Within GGA-PBEsol, Cd4Hg3S6Se (R3m) (at 2 GPa) is found to have a frequency of the lowest Γ-point optical mode (negative values denote imaginary frequencies) of 14.31 cm-1.
ZnGa₂SnN₄ (I4̄2m) (temperature: 300) was studied in Boltzmann equation in the hybrid HSE06, where its average lattice thermal conductivity at 300 K from the Boltzmann transport equation (HSE06) equals 76.23 W/(m·K), its lowest directional lattice thermal conductivity at 300 K from the Boltzmann transport equation with HSE06 equals 75.99 W/(m·K), its κ_L,max/κ_L,min at 300 K (HSE06, BTE) equals 1.00, its average fractional linewidth Γ/ω at T = 300 K from the HSE06 phonon BTE equals 0.29 % and its ratio of coherences' conductivity κ_C to total lattice thermal conductivity at 300 K (Boltzmann equation, HSE06) equals 0.14 %.
C₂₀H₂₄ (R3̄) was studied in HSE, where its computed bandgap equals 5.4 eV.
Within r²SCAN, LaAuOTe (Cmme) is found to have a linear pressure coefficient of E_g of -24.9 meV/GPa, a computed volume deformation potential of the band gap a_V of 1.77 eV, a computed logarithmic volume derivative of the minimum direct bandgap of 1.99 eV and an inverse volume compressibility of 71.1 GPa.
Within r²SCAN, Ag3(SeO4)F (P-43m) (remark: signs depend on the cell's orientation) is found to have a d14 (SHG) of -9.21 pm/V.
Within GGA-PBEsol, InBi3Ta4O16 (P1) is found to have a computed bandgap of 2.9 eV.
Within r2SCAN+rVV10, a-Al₂₈.₇Ba₁₄.₁O₅₇.₂ (remark: a learned potential made the glass) is found to have a c_v (harmonic, 100 K) of 0.210 kJ/(kg K), a c_v (harmonic, 150 K) of 0.303 kJ/(kg K), a c_v (harmonic, 200 K) of 0.379 kJ/(kg K), a c_v (harmonic, 250 K) of 0.440 kJ/(kg K), a c_v (harmonic, 300 K) of 0.487 kJ/(kg K) and a c_v (harmonic, 400 K) of 0.553 kJ/(kg K).
Within r²SCAN, La₃YbCu₂O₈ (P4mm) is found to have an effective mass of holes in the a–b plane of 0.37 m_0.